Computed values

Sr3N2 (space group C2/m) was studied in r²SCAN, where its conventional cell volume equals 638.1 Å³ and its number of formula units Z equals 6. cubic Zn3Mo (space group Pm-3m) was studied in GGA-PBE, where its conventional cell volume (Z = 1) equals 57.64 Å³. Within HSE06+D3, AgHg2GaTe4 (space group I-42m) is found to have a conventional cell volume (16 atoms) of 500.8 Å³ and a volume per atom of 31.30 Å³. rhombohedral MnPbF6 (space group R-3m) was studied in r2SCAN+rVV10, where its conventional cell volume (hexagonal axes) equals 298.7 Å³ and its number of atoms in the cell equals 24. monoclinic GeTi3O8 (space group C2/m) was studied in GGA-PBE, where its conventional cell volume (24 atoms) equals 251.1 Å³. Within GGA-PBEsol, tetragonal GaInS2 (space group I4/mcm) is found to have a conventional cell volume of 355.1 Å³, a number of formula units Z of 4 and a volume per atom of 22.20 Å³. Within DFT-LDA, monoclinic Al5P3As2 (space group C2) is found to have a conventional cell volume (20 atoms) of 417.8 Å³. Within r²SCAN, tetragonal Al2ZnCu4Mg (space group P4/mmm) is found to have a conventional cell volume of 105.8 Å³ and a number of atoms in the cell of 8. wittichenite (Cu3BiS3) was studied in r2SCAN+D4, where its conventional cell volume equals 523.0 Å³ and its number of formula units Z equals 4. Within PET-OMAD-S (machine-learned potential), tetragonal ZnCu2Au (space group I4/mmm) is found to have a conventional cell volume (Z = 2) of 106.4 Å³ and a volume per atom of 13.30 Å³. tetragonal Mo3Ag (space group P4/mmm) was studied in EAM (force field) (remark: doubtful: it relaxed to a cell whose proportions differ from the given one's by over 8%), where its conventional cell volume (Z = 1) equals 64.78 Å³ and its volume per atom equals 16.20 Å³. Within r2SCAN+SOC, trigonal InGa2Sb2 (space group P-3m1) is found to have a conventional cell volume of 137.7 Å³ and a number of atoms in the cell of 5. Within r2SCAN+rVV10, cubic ScNaFr2I6 (space group Fm-3m) is found to have a conventional cell volume (Z = 4) of 1692 Å³. Within r2SCANh, hexagonal W4NiS8 (space group P63mc) is found to have a conventional cell volume of 446.9 Å³ and a number of formula units Z of 2. Within r²SCAN, monoclinic IrCaBO5 (space group C2/c) is found to have a conventional cell volume (32 atoms) of 333.4 Å³. Within r²SCAN, tetragonal lutetium nickel borocarbide (space group I4/mmm) is found to have a conventional cell volume of 124.8 Å³ and a number of formula units Z of 2. Within rev-vdW-DF2, trigonal MoWSe3S (space group P3m1) is found to have a conventional cell volume of 119.2 Å³ and a number of atoms in the cell of 6. tetragonal ZnTaGe2 (space group P4/nmm) was studied in HSE, where its conventional cell volume equals 129.1 Å³, its number of formula units Z equals 2 and its volume per atom equals 16.14 Å³. Ag2SiS3 (space group P21/c) was studied in r2SCAN+rVV10, where its conventional cell volume (Z = 4) equals 502.3 Å³ and its volume per atom equals 20.93 Å³. orthorhombic AlY3O6 (space group Cmc21) was studied in GGA-PBE, where its conventional cell volume equals 531.6 Å³ and its number of atoms in the cell equals 40. Within r²SCAN, cubic BiP7 (space group P213) is found to have a conventional cell volume of 933.8 Å³ and a number of formula units Z of 4. Within r²SCAN, tetragonal PtHf2 (space group I4/mmm) is found to have a conventional cell volume of 115.4 Å³ and a number of atoms in the cell of 6. monoclinic Ca5CAs2 (space group C2/m) was studied in r²SCAN, where its conventional cell volume equals 3310 Å³ and its number of atoms in the cell equals 128. orthorhombic SnHgNa2S2Te2 (space group Fmm2) was studied in GGA-PBEsol, where its conventional cell volume (Z = 4) equals 1019 Å³.